Computed values

r2SCAN gives PdCu2Al3 (space group P4/mmm) a unit cell volume (6 atoms) of 80.16 Å³. r2SCAN gives Hg7F13 (space group I4/mmm) a cell volume of 586.0 Å³ and a number of atoms in the cell of 40. r2SCAN predicts that HfZr3In2 (space group P-3m1) has a volume of the unit cell of 133.0 Å³ and a number of formula units Z of 1. r2SCAN predicts that kagome iron monogermanide has a unit cell volume of 88.54 Å³, a number of atoms in the cell of 6 and a volume per atom of 14.76 Å³. MACE-MPA-0 (machine-learned potential) gives CaZnTi2O6 (space group P4/mmm) a unit cell volume of 115.5 Å³ and a number of formula units Z of 1. PBE gives GeSn7 (space group P-43m) a volume of the conventional unit cell of 281.5 Å³, a number of formula units Z of 1 and a volume per atom of 35.19 Å³. PET-OMat-S (machine-learned potential) gives BaPd2Ge (space group P63/mmc) a unit cell volume of 193.7 Å³ and a number of atoms in the cell of 8. HSE06 gives CsBrCl2 (cesium bromodichloride) (space group R-3m) a cell volume V (hexagonal axes) of 422.9 Å³ and a number of formula units Z of 3.